DFT results

monoclinic LiO8W2Yb (P2/c) | r²SCAN+rVV10 | spin magnetic moment of Yb: 0.94 μ_B